Sc2HfZr (No. 25); r2SCAN; EFG tensor eigenvalue V_zz for Hf -11.1 ×10²¹ V/m²; hafnium electric field gradient (EFG) asymmetry parameter 0.29; Hf quadrupolar coupling magnitude 908 MHz; highest nuclear quadrupole resonance frequency of hafnium 193 MHz; EFG tensor eigenvalue V_zz for Zr 3.45 ×10²¹ V/m²; zirconium electric field gradient (EFG) asymmetry parameter 0.68
Mg2CdS3 (No. 43), substitutional Sm on the Cd site (Sm(Cd)); r2SCAN with HSE06 band edges (remark: further charges may be stable); number of unpaired spins in the +1 charge state (4f electrons not counted) 0.00; number of unpaired spins in the 0 charge state (4f electrons not counted) 1
Ba2ZrTaS6 (No. 14), free carriers (electrons); HSE06+SOC; Seebeck coefficient S at T = 600 K and doping concentration 1e+18 cm⁻³ -18 μV/K; Seebeck coefficient S at T = 600 K and doping concentration 1e+19 cm⁻³ -18 μV/K; Seebeck coefficient S at T = 600 K and doping concentration 1e+20 cm⁻³ -18 μV/K; Seebeck coefficient S at T = 600 K and doping concentration 1e+21 cm⁻³ -14 μV/K
MnNiPt6 (P4/mmm); r2SCAN; Mn-3d N(E_F) per eV per Mn atom 0.20; Ni-3d N(E_F) per eV per Ni atom 1.25; Pt-5d N(E_F) per eV per Pt atom 0.86